DFT results

At the r2SCAN+U level, CoPt3O6 (Cmmm, No. 65) shows a K0 of 221 GPa.
At the r2SCAN+rVV10 level, Sb3AsTe3 (R-3m, No. 166) shows a K0 of 36 GPa.
According to r2SCAN+rVV10, CaNbO3 (Pnma, No. 62) has a K0 of 183 GPa.
According to DFT-r2SCAN, HfZrAl5Si (Pmm2, No. 25) has a K0 of 116 GPa.
According to r2SCAN+U, Rb2CeMnO4 (P2/m, No. 10) has a K0 of 82 GPa.
According to DFT-r2SCAN, MnCu3 (Pmmn) has a K0 of 138 GPa.
At the DFT-r2SCAN level, InSnF7 (P21/c, No. 14) shows a K0 of 59 GPa.
At the DFT-r2SCAN level, La4Co2Sn5 (C2/m, No. 12) shows a K0 of 61 GPa.
According to DFT-r2SCAN, Ti2Nb2C3 (R-3m, No. 166) has a K0 of 242 GPa.
According to DFT-r2SCAN, Hf2AlSi (Amm2, No. 38) has a K0 of 139 GPa.
According to DFT-r2SCAN, EuNi5P3 (Cmcm) has a K0 of 164 GPa.
According to r2SCAN+rVV10, C13H15CuN3O5 (Pc) has a K0 of 16 GPa.
According to r2SCAN+rVV10, Ba2SiS4 (Pnma, No. 62) has a K0 of 42 GPa.
At the r2SCAN+U level, NiNb2O4(SO3)2 (P-1, No. 2) shows a K0 of 72 GPa.
According to r2SCAN+rVV10, CH6N6O5 (P-1, No. 2) has a K0 of 28 GPa.
At the DFT-r2SCAN level, Pd5AuAs (P4/mmm) shows a K0 of 163 GPa.